Simulation summary

Calculations on ordered Ba<sub>0.25</sub>Ca<sub>0.75</sub>Se [P6<sub>3</sub>/mmc] with r2SCAN+rVV10 yield a Bader volume averaged over Ba sites of 27.7 Å³, a Bader volume averaged over Ca sites of 14.0 Å³ and a Bader volume averaged over Se sites of 38.6 Å³.
With r²SCAN, we obtain for Y<sub>4</sub>NS<sub>3</sub> [I4/mmm] a CIELAB lightness L* of 79, a colour parameter a* of 6, a color parameter b* of 69 and a CIELAB chroma of 69.